Task: estimate the GGA-PBEsol result for Ag1 B1 Hg2 S2 Se2 (No. 31).
Answer: longitudinal wave velocity of the polycrystalline aggregate 3.635 km/s, polycrystalline transverse sound velocity 1.722 km/s and Debye temperature derived from elastic moduli 206.6 K

Task: estimate the r2SCAN+DMFT at 600 K with a fixed double counting, paramagnetic result for Al1 B1 Mn1 (No. 63) (double counting: fixed, bands: r2scan, kelvin: 600).
Answer: paramagnetic DMFT band gap 0.0 eV, largest long-time local moment (z component, paramagnetic DMFT) 0.87 Bohr magnetons and maximum root-mean-square z component of the instantaneous local moment in DMFT 2.03 Bohr magnetons

Task: estimate the PBEsol + spin-orbit coupling result for Al1 Ca1 Ir2 Ta1 (No. 119).
Answer: temperature coefficient of resistivity at 300 K 0.35 % per K, electrical resistivity at 77 K 7.7 uOhm cm, resistivity of a 8 nm nanowire along the most favorable of the three axes at 300 K 45 uOhm cm, 300 K current-weighted mean free path of conduction electrons 4.4 nm, transport relaxation time τ_tr (Drude model, 300 K) 11 fs and electronic part of the thermal conductivity at 300 K derived from the electrical resistivity via the W–F law 18 W/mK

Task: estimate the r²SCAN result for Ba3Lu on amorphous Al2O3 (remark: a learned potential made the glass; this method failed a lab check: effective work function on HfO₂).
Answer: effective metal work function 3.271 eV

Q: What does r2SCAN+D4 give for the (110) surface of InGaNAs (Pmc21) (13.2 Å film)?
A: The surface EA is 4.59 eV.

Task: estimate the HSE result for As1 In1 S1 (No. 11).
Answer: calculated band gap E_g 0.00 eV

Task: estimate the r2SCAN+rVV10, without spin-orbit coupling, at 300 K result for BaLaAuS3 (Cmcm).
Answer: conduction-band density of states effective mass 1.21 m0 and hole density-of-states effective mass 0.99 m0

Task: estimate the r²SCAN result for PtSiS (Pca21) (at 600 K).
Answer: frequency below which phonons contribute 50% of κ_L in 100 nm grains 85 cm-1 and frequency below which phonons contribute 90% of κ_L in 100 nm grains 140 cm-1

Q: What does r²SCAN give for Y4N3 (I4/mmm)?
A: The 11 component of the elastic stiffness tensor in Voigt notation is 259 GPa, the 12 component of the elastic stiffness tensor in Voigt notation is 68.2 GPa, the 13 component of the elastic stiffness tensor in Voigt notation is 67.7 GPa, the 33 component of the elastic stiffness tensor in Voigt notation is 254 GPa, the 44 component of the elastic stiffness tensor in Voigt notation is 96.6 GPa and the 66 component of the elastic stiffness tensor in Voigt notation is 97.6 GPa.

Q: What does r²SCAN give for Cu1 Dy3 Ge1 S7 (No. 173)?
A: The magnitude of e²qQ/h at the Ge site is 9.12 MHz and the position of the highest-frequency peak in the germanium NQR spectrum is 1.52 MHz.

Task: estimate the r²SCAN result for Co2 Ge1 V1 (No. 194).
Answer: calculated band gap E_g 0.00 eV

Task: estimate the rVV10 result for Re3 S6 Te2 Ti1 (No. 156).
Answer: ΔE_f -0.43 eV per atom

Q: What does r2SCAN+rVV10 give for K3 Nd1 Tb2 Te6 (No. 12)?
A: The m_e*[010] is 0.41 m0, the electron effective mass m_e* along the a direction is 0.41 m0 and the out-of-plane (⊥ ab) electron effective mass m* is 0.72 m0.

Task: estimate the r2SCAN+rVV10 result for Ba2 S5 Sb1 Zn1 (No. 36).
Answer: magnitude of e²qQ/h at the Sb site 133 MHz and position of the highest-frequency peak in the antimony NQR spectrum 39.6 MHz

Task: estimate the r²SCAN result for LaSc5Ru6 (Immm).
Answer: shear modulus 60.1 GPa, tensile modulus 158 GPa, Poisson ratio 0.31, crystallographic density D_x 7.88 g cm⁻³, hydrostatic bulk modulus 140 GPa and universal anisotropy index (5G_V/G_R + K_V/K_R − 6) 0.61

Task: estimate the r²SCAN result for As4 La2 Mn1 Pd3 (No. 115).
Answer: crystallographic density D_x 7.96 g cm⁻³

Q: What does HSE give for Ca6As2N (P21/c)?
A: The calculated single-spin-channel band gap is 0.61 eV.

Task: estimate the r2SCAN+U+rVV10 result for Cs5FeO4 (P21/c).
Answer: calculated E_g^dir 2.17 eV

Q: What does r²SCAN give for BaPd2F6 (I4/mmm)?
A: The 11 component of the elastic stiffness tensor in Voigt notation is 142 GPa, the 12 component of the elastic stiffness tensor in Voigt notation is 45.3 GPa, the 13 component of the elastic stiffness tensor in Voigt notation is 41.8 GPa, the 33 component of the elastic stiffness tensor in Voigt notation is 140 GPa, the 44 component of the elastic stiffness tensor in Voigt notation is 14.0 GPa and the 66 component of the elastic stiffness tensor in Voigt notation is 12.5 GPa.

Q: What does r²SCAN give for As4 Cr1 Mn2 (No. 12)?
A: The density of states at the Fermi energy is 0.31 per eV per atom.

Task: estimate the r²SCAN result for Rb4BaU3O12 (Im-3m).
Answer: rubidium 4p occupation number per atom 5.9, occupied Rb 4p band center relative to the valence band maximum -9.33 eV, barium 5p occupation number per atom 5.9, occupied Ba 5p band center relative to the valence band maximum -10.33 eV, uranium 6d occupation number per atom 1.8 and occupied U 6d band center relative to the valence band maximum -3.02 eV

Q: What does r²SCAN give for Ga5 Hf1 Zn2 (No. 12)?
A: The unscreened intraband plasma energy is 5.88 eV, the lowest principal unscreened plasma frequency is 4.47 eV, the lowest bulk plasmon energy is 14.46 eV, the −ε′/ε″ (633 nm) is 0.18, the solar absorptance α_s (opaque) is 31 % and the T_vis of a 10 nm film is 11 %.

Task: estimate the r2SCAN+rVV10 result for MnAs(10-11) on a GeSb2Te4(0001) substrate.
Answer: shortest film–substrate distance 2.67 angstrom and interface dipole (ID) -1.13 eV

Task: estimate the r²SCAN result for Ni5Pd (Cmmm).
Answer: ρλ along the worst axis 6.05 ×10⁻¹⁶ Ω m² and degree of spin polarization of the current 24 %